Simulation summary

- Ba2FeO3F in P4/nmm: r2SCAN+U heat capacity per unit mass at constant volume and 298 K 0.382 J/g·K
- moganite (SiO2): r²SCAN heat capacity per unit mass at constant volume and 298 K 0.731 J/g·K
- tetragonal Cs2NiO2 in I4/mmm: r2SCAN+U+rVV10 heat capacity per unit mass at constant volume and 298 K 0.310 J/g·K
- orthorhombic Mg2GaO2(BO3) in Pbam: r²SCAN heat capacity per unit mass at constant volume and 298 K 0.710 J/g·K
- Nd2O3 in Ia-3: r²SCAN heat capacity per unit mass at constant volume and 298 K 0.311 J/g·K
- rhombohedral CoAuO2 in R-3m: r2SCAN+U heat capacity per unit mass at constant volume and 298 K 0.253 J/g·K
- orthorhombic Rb3PO4 in Pnma: r²SCAN heat capacity per unit mass at constant volume and 298 K 0.441 J/g·K
- monoclinic BaAgAuSnSe4 in C2: r2SCAN+rVV10 heat capacity per unit mass at constant volume and 298 K 0.220 J/g·K
- hexagonal NaBeAs in P6_3/mmc: r²SCAN heat capacity per unit mass at constant volume and 298 K 0.593 J/g·K
- trigonal YAgS2 in P3m1: r²SCAN heat capacity per unit mass at constant volume and 298 K 0.357 J/g·K
- SrSi6N8 in Imm2: r²SCAN heat capacity per unit mass at constant volume and 298 K 0.587 J/g·K
- triclinic Ag2W2O7 in P-1: r²SCAN heat capacity per unit mass at constant volume and 298 K 0.305 J/g·K
- monoclinic MnRe2O8 in C2/m: r2SCAN+U+rVV10 heat capacity per unit mass at constant volume and 298 K 0.363 J/g·K
- monoclinic Li2MnSiO4 in Pc: r2SCAN+U heat capacity per unit mass at constant volume and 298 K 0.854 J/g·K
- orthorhombic Sr4NF5 in Immm: r²SCAN heat capacity per unit mass at constant volume and 298 K 0.493 J/g·K
- trigonal BaRhAsO6 in P312: r²SCAN heat capacity per unit mass at constant volume and 298 K 0.405 J/g·K
- rhombohedral RbHoO2 in R-3m: r²SCAN heat capacity per unit mass at constant volume and 298 K 0.308 J/g·K
- tetragonal SrCu2O4 in I4_1/a: r²SCAN heat capacity per unit mass at constant volume and 298 K 0.479 J/g·K
- TeO3 in R-3c: r²SCAN heat capacity per unit mass at constant volume and 298 K 0.403 J/g·K
- tetragonal HgCo(SCN)4 in I-4: r²SCAN heat capacity per unit mass at constant volume and 298 K 0.528 J/g·K
- rhombohedral BiZn2ScO6 in R3: r²SCAN heat capacity per unit mass at constant volume and 298 K 0.414 J/g·K
- monoclinic BaSn2O3 in C2: r²SCAN heat capacity per unit mass at constant volume and 298 K 0.304 J/g·K
- monoclinic AgInW2O8 in C2/c: r²SCAN heat capacity per unit mass at constant volume and 298 K 0.315 J/g·K
- monoclinic LaTi(PO4)2 in C2: r2SCAN+U heat capacity per unit mass at constant volume and 298 K 0.525 J/g·K